{"compound": "tetragonal CaRu₂Si₂Sr", "space_group": "P4mm", "method": "r²SCAN", "Vzz(Sr) [×10²¹ V/m²]": -3.78, "asymmetry parameter of the electric field gradient at Sr": 0.00, "Sr quadrupolar coupling constant CQ (absolute value) [MHz]": 27.9, "max. NQR freq. (Sr) [MHz]": 4.64, "Vzz(Ca) [×10²¹ V/m²]": -0.56, "asymmetry parameter of the electric field gradient at Ca": 0.00}
{"compound": "tetragonal Au₂NbPd₆", "space_group": "P4₂/mnm", "method": "r²SCAN", "Vzz(Nb) [×10²¹ V/m²]": -1.73, "asymmetry parameter of the electric field gradient at Nb": 0.77, "Nb quadrupolar coupling constant CQ (absolute value) [MHz]": 13.4, "max. NQR freq. (Nb) [MHz]": 2.13}
{"compound": "tetragonal BCoSr", "space_group": "P4/nmm", "method": "r2SCAN+rVV10", "Vzz(Sr) [×10²¹ V/m²]": -9.06, "asymmetry parameter of the electric field gradient at Sr": 0.00, "Sr quadrupolar coupling constant CQ (absolute value) [MHz]": 66.8, "max. NQR freq. (Sr) [MHz]": 11.1, "Vzz(Co) [×10²¹ V/m²]": 2.09, "asymmetry parameter of the electric field gradient at Co": 0.00}
{"compound": "orthorhombic Ca₃Ga₂P₄", "space_group": "Pnnm", "method": "r²SCAN", "Vzz(Ga) [×10²¹ V/m²]": -2.28, "asymmetry parameter of the electric field gradient at Ga": 0.58, "Ga quadrupolar coupling constant CQ (absolute value) [MHz]": 9.43, "max. NQR freq. (Ga) [MHz]": 4.97}
{"compound": "monoclinic AgAuBaSiTe₄", "space_group": "C2", "method": "r2SCAN+rVV10", "Vzz(Si) [×10²¹ V/m²]": -0.78}
{"compound": "tetragonal BCo₂GeLa", "space_group": "I4mm", "method": "r²SCAN", "Vzz(La) [×10²¹ V/m²]": -15.1, "asymmetry parameter of the electric field gradient at La": 0.00, "La quadrupolar coupling constant CQ (absolute value) [MHz]": 75.3, "max. NQR freq. (La) [MHz]": 16.1, "Vzz(Co) [×10²¹ V/m²]": -1.37, "asymmetry parameter of the electric field gradient at Co": 0.78}
{"compound": "orthorhombic Cu₂GeS₂Se₂Zn", "space_group": "Pmn2₁", "method": "r²SCAN", "Vzz(Cu) [×10²¹ V/m²]": 2.20, "asymmetry parameter of the electric field gradient at Cu": 0.85, "Cu quadrupolar coupling constant CQ (absolute value) [MHz]": 11.7, "max. NQR freq. (Cu) [MHz]": 6.50, "Vzz(Zn) [×10²¹ V/m²]": -1.23, "asymmetry parameter of the electric field gradient at Zn": 0.25}
{"compound": "triclinic Bi₁₄MoO₂₄", "space_group": "P1", "method": "r²SCAN", "Vzz(Mo) [×10²¹ V/m²]": 3.04, "asymmetry parameter of the electric field gradient at Mo": 0.48, "Mo quadrupolar coupling constant CQ (absolute value) [MHz]": 1.62, "max. NQR freq. (Mo) [MHz]": 0.466}
{"compound": "tetragonal Ba₂In₃Pd₄Sb", "space_group": "P4̄m2", "method": "r²SCAN", "Vzz(Ba) [×10²¹ V/m²]": 0.74, "asymmetry parameter of the electric field gradient at Ba": 0.03, "Ba quadrupolar coupling constant CQ (absolute value) [MHz]": 4.23, "max. NQR freq. (Ba) [MHz]": 2.11, "Vzz(Sb) [×10²¹ V/m²]": -14.4, "asymmetry parameter of the electric field gradient at Sb": 0.00}
{"compound": "triclinic NaCmCl₄", "space_group": "P1̄", "method": "r2SCAN+rVV10", "Vzz(Na) [×10²¹ V/m²]": -0.23, "asymmetry parameter of the electric field gradient at Na": 0.60, "Na quadrupolar coupling constant CQ (absolute value) [MHz]": 0.571, "max. NQR freq. (Na) [MHz]": 0.302}
{"compound": "tetragonal NiPtRhZn", "space_group": "I4̄m2", "method": "r²SCAN", "Vzz(Ni) [×10²¹ V/m²]": -0.25, "asymmetry parameter of the electric field gradient at Ni": 0.00, "Ni quadrupolar coupling constant CQ (absolute value) [MHz]": 0.979, "max. NQR freq. (Ni) [MHz]": 0.489, "Vzz(Rh) [×10²¹ V/m²]": 3.42, "asymmetry parameter of the electric field gradient at Rh": 0.00}
{"compound": "orthorhombic Mo₃V₂W₃", "space_group": "Immm", "method": "r²SCAN", "Vzz(V) [×10²¹ V/m²]": -0.75, "asymmetry parameter of the electric field gradient at V": 0.24, "V quadrupolar coupling constant CQ (absolute value) [MHz]": 0.941, "max. NQR freq. (V) [MHz]": 0.201}